DFT results

Compound & Symmetry & Case & Functional & Result \\
\hline
trirutile Al2TeO6 & - & Mg_Al center & r2SCAN+rVV10, against HSE06's band edges & defect donor level below the conduction band edge 4.28 eV; acceptor energy level E_A measured from the top of the valence band 0.76 eV; energy separation between the deepest defect level and the nearest band edge 0.76 eV \\
Ni1 O6 Pt3 & Cmmm & - & r²SCAN & D_calc 11.03 g/cm^3; formation energy with respect to competing phases 13 meV per atom; atomisation energy per atom 4.61 eV atom⁻¹ \\
Ba1 Eu2 O5 Zn1 & Immm & - & r²SCAN & ΔH_f -2.7 eV atom⁻¹ \\
C1 O1 Yb1 & C2/m & - & r2SCAN+rVV10 & D_calc 8.38 g/cm^3; formation energy with respect to competing phases 289 meV per atom; atomisation energy per atom 6.16 eV atom⁻¹ \\